Task: estimate the PBEsol+DMFT at 600 K with no U on the anions result for RaCo2(PO4)2 (space group P-3).
Answer: photon energy at which an insulator's absorption reaches 5 per μm by DMFT 5.7 eV, absorption coefficient at 633 nm by DMFT 0.0 per μm, reflectance at 633 nm by DMFT 6 %, gap of the paramagnet in DMFT's optics 3.3 eV and solar absorptance of an insulator's 200 nm film by DMFT 0.00 %